Calculated properties

r2SCAN gives Y2Rh5SnB2 (P4/mbm) an interband ε2 (0.5 eV) of 51, an interband ε2 (0.75 eV) of 40, an interband ε2 (1 eV) of 30, an interband ε2 (1.25 eV) of 23, an interband ε2 (1.5 eV) of 18 and an interband ε2 (2 eV) of 18.
r²SCAN+rVV10 predicts that Ba2AuSe (Cmcm) has a mean Bader charge (Ba) of 1.32 e, a mean Bader charge (Au) of -1.20 e and a mean Bader charge (Se) of -1.45 e.
HSE06 gives Ag substituting for Pt in Ti2Pt2InBi (Fdd2) (1 in 8) (remark: doubtful) a calculated widest gap near the Fermi level of 0.661 eV.
r2SCAN gives Ba2PtCuZn6 (R-3m) a permittivity at 633 nm (ε1) of -6.0 and a permittivity at 633 nm (ε2) of 14.
r²SCAN+rVV10 gives a-As11Sb19Te70 (remark: a learned potential made the glass) a density of 5.805 g/cm³, a Young's modulus of 20.881 GPa, a mean coordination of 2.533, a mean bond length of 2.837 Å and a formation energy of 0.058 eV/atom.
PBEsol+SOC gives DyAg3Ga2 (P6/mmm) (cell parameters taken from DyCu3Ga2) a largest spin moment on one atom of 4.530 μB and a largest orbital moment on one atom, in size of 2.587 μB.
r2SCAN gives RhIn8Bi2 (Cm) an electrons per atom (filled shells, Bi 6s) of 1.8, a band centre from the Fermi level (filled shells, Bi 6s) of -10.72 eV, an electrons per atom (filled shells, Bi 6p) of 3.1 and a band centre from the Fermi level (filled shells, Bi 6p) of -2.65 eV.
PBEsol predicts that Cd7S2Se2Te3 (R3m) has a shear modulus (Hill average) of 14.68 GPa, a Young's modulus (Hill average) of 39.97 GPa, an elastic constant C11 of 71.31 GPa, an elastic constant C12 of 37.53 GPa, an elastic constant C13 of 33.95 GPa and an elastic constant C33 of 78.35 GPa.
r²SCAN+rVV10 gives K2LiPuCl6 (P2_1/c) a magnetisation of 0.22 T.
r²SCAN+U+rVV10 predicts that Fr2LiMoI6 (Fm-3m) has a largest spin moment within a sphere of 2.55 μB.
r2SCAN gives Fe5CoPt4 (Pmmm) a states at Fermi level with spin-orbit coupling of 0.61 per eV per atom and a cohesive energy with spin-orbit coupling of 5.08 eV/atom.
r2SCAN predicts that YAgGe (F-43m) (temp. 300 K) has a frequency below which heat is carried in 100 nm grains (50%) of 50 cm-1 and a frequency below which heat is carried in 100 nm grains (90%) of 143 cm-1.
r²SCAN+SOC gives conduction electrons in C6H6CdINO3 (P-1) (remark: The electrons are so heavy that they may hop rather than move in bands, which the calculation assumes) a Seebeck coefficient at 600 K (doping 1e+18 per cm³) of -730 μV/K, a Seebeck coefficient at 600 K (doping 1e+19 per cm³) of -531 μV/K, a Seebeck coefficient at 600 K (doping 1e+20 per cm³) of -332 μV/K and a Seebeck coefficient at 600 K (doping 1e+21 per cm³) of -127 μV/K.
r2SCAN predicts that Ba2RhPdGe (P4/nmm) has a mean Bader basin volume (Ba) of 30.6 Å³, a mean Bader basin volume (Rh) of 20.3 Å³, a mean Bader basin volume (Pd) of 38.8 Å³ and a mean Bader basin volume (Ge) of 26.4 Å³.
r²SCAN+rVV10 gives AuGa5Te8 (C2) a mean Bader charge (Au) of -0.30 e, a mean Bader charge (Ga) of 0.67 e and a mean Bader charge (Te) of -0.38 e.
r2SCAN predicts that Mo3Al2C (P4132) has a reflectance (450 nm) of 48 %, a reflectance (550 nm) of 50 %, a reflectance (633 nm) of 58 % and a reflectance (650 nm) of 59 %.
r2SCAN predicts that Ca3Ga4O9 (Cmm2) (remark: signs depend on the cell's orientation) has a piezoelectric stress coefficient (e15) of -0.10 C/m², a piezoelectric stress coefficient (e24) of -0.33 C/m², a piezoelectric stress coefficient (e31) of -0.27 C/m², a piezoelectric stress coefficient (e32) of -0.18 C/m² and a piezoelectric stress coefficient (e33) of -0.01 C/m².
r²SCAN+rVV10 gives a Mg(0001)/Ni2B(110) stack a work of separation of 3.02 J/m², a shortest distance across of 2.42 Å and a contact potential of -0.890 eV.
r2SCAN gives Si-vacancy-assisted migration of Si-site C in Si (net charge 0, unpaired electrons: 2) (remark: If the spin changes on the way, to 0 unpaired electrons, the barrier in r2SCAN could be as low as 2.46 eV; If the spin changes on the way, to 0 unpaired electrons, the barrier in HSE06 could be as low as 2.37 eV) a migration barrier (in all three dimensions) of 2.60 eV.
r²SCAN+rVV10 with HSE06 band edges predicts that the ε-GaSe(0001)/Ca2SnO4(010) interface has a valence offset (film less substrate) of 0.879 eV and a conduction offset (film less substrate) of -1.82 eV.
r2SCAN predicts that BaAu6Sb4 (P-6) has a calculated band gap of 0.00 eV.
r2SCAN gives Sr2CoC4 (P-1) a mean Bader basin volume (Sr) of 18.3 Å³, a mean Bader basin volume (Co) of 13.3 Å³ and a mean Bader basin volume (C) of 15.8 Å³.
r2SCAN predicts that Li3Zn2SbO6 (C2/m) has an energy of formation of -1.88 eV/atom.
r²SCAN+rVV10 gives Rb2CdSiTe4 (C2) an energy of formation of -0.71 eV/atom.